Calculated properties

We ran r2SCAN+rVV10 on C12H14N4NiO6 [P-1] and found that its effective density of valence states at 300 K is 6.4e+20 per cm³, its distance to the next valence band of its spin is 0.26 eV and its distance to the valence top of the other spin is 0.39 eV.
When rhombohedral RbCr(CO<sub>3</sub>)<sub>2</sub> [R-3] is calculated with r2SCAN+U, the effective density of valence states at 300 K is 1.3e+21 per cm³, the distance to the next valence band of its spin is 0.00 eV and the distance to the valence top of the other spin is 0.49 eV.
We ran r2SCAN+U on rhombohedral SrNiCr<sub>2</sub>O<sub>8</sub> [R-3] and found that its effective density of valence states at 300 K is 6.8e+20 per cm³, its distance to the next valence band of its spin is 0.03 eV and its distance to the valence top of the other spin is 0.39 eV.
When Sr2GaWO6 [P21/c] is calculated with r2SCAN+U, the effective density of valence states at 300 K is 2.9e+20 per cm³, the distance to the next valence band of its spin is 0.00 eV and the distance to the valence top of the other spin is 2.22 eV.
When triclinic Fe<sub>7</sub>Ti<sub>5</sub>O<sub>18</sub> [P1] is calculated with r2SCAN+U, the effective density of valence states at 300 K is 3.5e+20 per cm³, the distance to the next valence band of its spin is 0.00 eV and the distance to the valence top of the other spin is 1.09 eV.
When triclinic Ce<sub>5</sub>C<sub>2</sub>Cl<sub>9</sub> [P-1] is calculated with r2SCAN+U, the effective density of valence states at 300 K is 9e+20 per cm³, the distance to the next valence band of its spin is 0.00 eV and the distance to the valence top of the other spin is 0.01 eV.
When α-gadolinium pyrosilicate is calculated with r²SCAN, the effective density of valence states at 300 K is 3.6e+20 per cm³, the distance to the next valence band of its spin is 0.05 eV and the distance to the valence top of the other spin is 0.05 eV.
When orthorhombic K<sub>3</sub>Eu(BO<sub>3</sub>)<sub>2</sub> [Pnnm] is calculated with r²SCAN, the effective density of valence states at 300 K is 8e+19 per cm³, the distance to the next valence band of its spin is 0.00 eV and the distance to the valence top of the other spin is 0.17 eV.
We ran r2SCAN+rVV10 on monoclinic Tl<sub>2</sub>Cr<sub>2</sub>TiSe<sub>6</sub> [C2/m] and found that its effective density of valence states at 300 K is 1.8e+19 per cm³, its distance to the next valence band of its spin is 0.12 eV and its distance to the valence top of the other spin is 0.00 eV.
When triclinic PuH<sub>2</sub>I<sub>3</sub> [P-1] is calculated with r2SCAN+rVV10, the effective density of valence states at 300 K is 4.1e+20 per cm³, the distance to the next valence band of its spin is 0.01 eV and the distance to the valence top of the other spin is 0.77 eV.
When K2TlUCl8 [P2/m] is calculated with r2SCAN+U, the effective density of valence states at 300 K is 1.4e+20 per cm³, the distance to the next valence band of its spin is 0.61 eV and the distance to the valence top of the other spin is 0.01 eV.
When monoclinic LiNpSn<sub>2</sub>Br<sub>8</sub> [P2/m] is calculated with r2SCAN+rVV10, the effective density of valence states at 300 K is 1.6e+20 per cm³, the distance to the next valence band of its spin is 0.06 eV and the distance to the valence top of the other spin is 0.75 eV.
When tetragonal CaMg<sub>30</sub>CrO<sub>32</sub> [P4/mmm] is calculated with r2SCAN+U, the effective density of valence states at 300 K is 6.2e+20 per cm³ and the distance to the next valence band of its spin is 1.69 eV.
We ran r2SCAN+rVV10 on orthorhombic CsAuUS<sub>3</sub> [Cmcm] and found that its effective density of valence states at 300 K is 1.9e+20 per cm³, its distance to the next valence band of its spin is 0.00 eV and its distance to the valence top of the other spin is 0.90 eV.
We ran r2SCAN+rVV10 on monoclinic C<sub>3</sub>H<sub>8</sub>CuN<sub>2</sub>O<sub>4</sub> [P2<sub>1</sub>/c] and found that its effective density of valence states at 300 K is 1.1e+21 per cm³ and its distance to the next valence band of its spin is 0.00 eV.
When trigonal CsGd(SeO<sub>4</sub>)<sub>2</sub> [P-3] is calculated with r²SCAN, the effective density of valence states at 300 K is 1.5e+21 per cm³, the distance to the next valence band of its spin is 0.00 eV and the distance to the valence top of the other spin is 0.00 eV.
When monoclinic TlYFeCl<sub>6</sub> [C2] is calculated with r2SCAN+U+rVV10, the effective density of valence states at 300 K is 7.3e+20 per cm³, the distance to the next valence band of its spin is 0.36 eV and the distance to the valence top of the other spin is 0.24 eV.
When orthorhombic Y<sub>3</sub>CmV<sub>4</sub>O<sub>16</sub> [C222] is calculated with r²SCAN, the effective density of valence states at 300 K is 8.9e+20 per cm³, the distance to the next valence band of its spin is 0.00 eV and the distance to the valence top of the other spin is 0.80 eV.
When rhombohedral BaSr<sub>2</sub>Np<sub>3</sub>N<sub>8</sub> [R3m] is calculated with r²SCAN, the effective density of valence states at 300 K is 1.1e+21 per cm³, the distance to the next valence band of its spin is 0.01 eV and the distance to the valence top of the other spin is 0.05 eV.
We ran r2SCAN+U on monoclinic Ca<sub>3</sub>Fe<sub>6</sub>Sn<sub>2</sub>O<sub>16</sub> [Pm] and found that its effective density of valence states at 300 K is 1.7e+20 per cm³, its distance to the next valence band of its spin is 0.23 eV and its distance to the valence top of the other spin is 0.41 eV.
When hexagonal Na<sub>3</sub>GdMn<sub>3</sub>O<sub>3</sub>(AsO<sub>4</sub>)<sub>3</sub> [P6<sub>3</sub>/m] is calculated with r2SCAN+U, the effective density of valence states at 300 K is 2.7e+20 per cm³, the distance to the next valence band of its spin is 0.00 eV and the distance to the valence top of the other spin is 1.43 eV.
When rhombohedral Mn<sub>2</sub>Fe<sub>3</sub>Nb(PO<sub>4</sub>)<sub>6</sub> [R3] is calculated with r2SCAN+U, the effective density of valence states at 300 K is 4.4e+20 per cm³, the distance to the next valence band of its spin is 0.00 eV and the distance to the valence top of the other spin is 0.33 eV.
We ran r2SCAN+rVV10 on monoclinic CuN<sub>2</sub>F<sub>2</sub> [C2/m] and found that its effective density of valence states at 300 K is 8.3e+20 per cm³ and its distance to the next valence band of its spin is 0.05 eV.
When triclinic LiMo<sub>3</sub>O<sub>4</sub>(PO<sub>4</sub>)<sub>3</sub> [P-1] is calculated with r2SCAN+U, the effective density of valence states at 300 K is 3e+20 per cm³, the distance to the next valence band of its spin is 0.16 eV and the distance to the valence top of the other spin is 0.11 eV.